## Hf$_{2}$SnS$_{2}$Se$_{4}$ (space group P3m1, trigonal), +2% [11$\bar{2}$0] uniaxial strain, lateral dimensions fixed
rVV10 results
remark: without LO-TO splitting
highest zone-center phonon frequency: 300 cm⁻¹

## GaAlS$_{2}$ (space group C2/c, monoclinic)
r2SCAN+rVV10 results
electron mass (at 9° from [101]): 0.34 m_e
electron mass (along b): 0.62 m_e
electron mass (at 11° from [10−1]): 0.88 m_e

## RuSe2 (space group Pa-3), F on Se's site
r2SCAN with HSE06 band edges results
unpaired electrons (charge +1): 0.00
unpaired electrons (charge 0): 1

## B$_{2}$GaAl$_{2}$N$_{5}$ (space group I$\bar{4}$m2, tetragonal)
PET-OMat-S+D3(BJ) (machine-learned potential) results
bulk modulus: 244 GPa

## Zn$_{2}$Ta$_{2}$VO$_{8}$ (space group C2/c, monoclinic)
HSE results
calculated least direct gap: 2.36 eV
calculated band gap with spin-orbit coupling: 2.30 eV

## Tl$_{3}$CeDy$_{2}$S$_{6}$ (space group C2/m, monoclinic)
r2SCAN+rVV10 results
net moment without the 4f moments of Dy: 0.00 μB per formula unit

## BaPd$_{2}$InSb (space group P4/nmm, tetragonal)
r2SCAN+rVV10 results
states at the Fermi level: 0.35 per eV per atom

## bcc Mo(110)/monoclinic Ni$_{5}$Ge$_{3}$(110) junction
r2SCAN+rVV10 results
work of separation: 4.09 J/m²
shortest distance across: 2.42 Å
contact potential: -0.0368 eV

## Ca$_{8}$PtZn$_{2}$ (space group C2/m, monoclinic)
r²SCAN results
permittivity at 633 nm (ε1): -7.1
permittivity at 633 nm (ε2): 8.8

## ZnPdTeO$_{6}$ (space group P$\bar{3}$1c, trigonal), at a temperature of 600 K
r²SCAN results
lattice thermal conductivity within one 100 nm grain (a): 4.0 W/(m K)
lattice thermal conductivity within one 100 nm grain (b): 4.0 W/(m K)
lattice thermal conductivity within one 100 nm grain (c): 2.3 W/(m K)

## Mg4ZnSe5 (space group R3m), holes
HSE06+SOC results
highest power factor over relaxation time (300 K): 2.6 ×10¹⁰ W/(m K² s)
highest power factor over relaxation time (900 K): 21 ×10¹⁰ W/(m K² s)

## Mg$_{3}$Ta$_{2}$Al$_{18}$ (space group Fd$\bar{3}$m, cubic)
r²SCAN results
states at Fermi level with spin-orbit coupling: 0.33 per eV per atom
cohesive energy with spin-orbit coupling: 3.82 eV/atom

## Ga$_{8}$As$_{7}$P (space group F$\bar{4}$3m, cubic), interstitial P (P$_\text{i}$), in the growth regime where the defect forms most readily
r2SCAN with HSE06 band edges results
formation energy with Fermi level in mid gap: 3.29 eV

## LiMn3Se2S4 (space group P-3m1)
r2SCAN+rVV10 results
magnetisation: 0.65 T
spin polarisation at Fermi level: 95 %

## Ba$_{3}$AgSbO$_{6}$ (space group R$\bar{3}$c, rhombohedral), 121Sb Mössbauer parameters
r²SCAN results
isomer shift against InSb (Sb): 7.46 mm/s
quadrupole coupling (Sb): -0.34 mm/s
field gradient Vzz (Sb): 0.78 ×10²¹ V/m²
field gradient's asymmetry (Sb): 0.00

## HgZnS$_{2}$ (space group P$\bar{4}$m2, tetragonal)
r2SCAN+SOC results
remark: The undoped crystal's own electrons and holes change the coefficient by 10 μV/K or more up to 10¹⁸ per cm³ at 900 K, and the second set's often at heavier doping and lower temperature too. Those values hang on the gap, and on giving electrons and holes the same relaxation time. r2SCAN usually makes a gap too narrow. HSE06 gives these bands a gap of 1.54 eV
undoped conductivity over relaxation time (a, 600 K): 0.00075 ×10¹⁸ per Ω m s
undoped conductivity over relaxation time (a, 900 K): 0.025 ×10¹⁸ per Ω m s
undoped conductivity over relaxation time (c, 600 K): 0.00064 ×10¹⁸ per Ω m s
undoped conductivity over relaxation time (c, 900 K): 0.022 ×10¹⁸ per Ω m s

## Na$_{2}$Ba$_{4}$O$_{5}$ (space group R$\bar{3}$m, rhombohedral)
HSE results
calculated band gap: 4.17 eV

## LiMg (space group Fd$\bar{3}$m, cubic), spin-orbit: if heavy
anisotropic Eliashberg theory in r2SCAN results
superconducting temperature by anisotropic Eliashberg theory in r2SCAN, with any correction for spin-orbit coupling: 0.0 K

## Mg$_{2}$Cu$_{3}$In (space group P6$_{3}$/mmc, hexagonal)
r²SCAN results
reflectance (450 nm): 67 %
reflectance (550 nm): 73 %
reflectance (633 nm): 71 %
reflectance (650 nm): 70 %

## CoPtPdCu (space group F-43m)
HSE results
formation energy: -0.30 eV per atom

## Ru3Lu on amorphous ZrO2
r²SCAN results
remark: a learned potential made the glass
work function of the parted electrode: 3.364 eV
unrelaxed work of separation: 3.449 J/m²

## Al$_{2}$Te$_{5}$ (space group I4/m, tetragonal)
HSE06+SOC results
undoped carriers of each sign (900 K): 1e+16 per cm³

## Cs$_{3}$ThU$_{3}$Se$_{8}$ (space group R$\bar{3}$m, rhombohedral)
r2SCAN+rVV10 results
net magnetic moment: 0.00 μB per atom

## Sr$_{3}$Si$_{2}$B$_{6}$O$_{16}$ (space group P$\bar{1}$, triclinic)
r²SCAN results
mean Bader basin volume (Sr): 16.5 Å³
mean Bader basin volume (Si): 2.7 Å³
mean Bader basin volume (B): 1.3 Å³
mean Bader basin volume (O): 14.0 Å³